First-principles data

Compound	Symmetry	Case	Method	Result
strontium hexafluorozirconate	Cmme, No. 67	Cr_{Zr} defect	r2SCAN with HSE06 band edges	(−/2−) defect level above the top of the valence band 6.75 eV; (−/2−) defect level below the bottom of the conduction band 1.97 eV
Mg3MoN4	C2/m	holes	HSE06+SOC	Seebeck coefficient S at T = 600 K and doping concentration 1e+18 cm⁻³ 587 μV/K; Seebeck coefficient S at T = 600 K and doping concentration 1e+19 cm⁻³ 390 μV/K; Seebeck coefficient S at T = 600 K and doping concentration 1e+20 cm⁻³ 202 μV/K; Seebeck coefficient S at T = 600 K and doping concentration 1e+21 cm⁻³ 69 μV/K
scandium disilicide	Cmcm, No. 63	-	DFT-r2SCAN	real permittivity ε′ at 633 nm -0.73; imaginary permittivity ε″ at 633 nm 21
Ga₂SiSe	I4̄2d, No. 122	at 600 K	DFT-r2SCAN	a-axis lattice thermal conductivity 5.4 W/(m K); phonon thermal conductivity along b 5.4 W/(m K); lattice thermal conductivity κ_l in the c direction 5.0 W/(m K)
SrY2O4	Pnma	-	the Bethe-Salpeter equation (on r2SCAN's bands)	BSE binding energy of the lowest singlet exciton 0.548 eV; ΔE_ST 37.6 meV; energy of the first non-dark singlet exciton relative to the lowest singlet 299 meV; first bright exciton energy above S_1 542 meV
MnPt₇Ge₂(100) surface	I4/mmm, No. 139	3.9 Å film	DFT-r2SCAN	surface energy γ 1.75 J/m^2
Sc₃CoBi	P2₁/m, No. 11	-	DFT-r2SCAN	theoretical band-gap energy 0.00 eV
MnFeNi₄GaSi	P4/mmm, No. 123	1 + 1 superlattice	MACE-MPA-0 (machine-learned potential)	polycrystalline shear modulus in the Voigt-Reuss-Hill approximation 69.39 GPa; E_VRH 183.1 GPa; second-order elastic constant C11 205.3 GPa; second-order elastic constant C12 118.6 GPa; second-order elastic constant C13 165.4 GPa; second-order elastic constant C33 267.5 GPa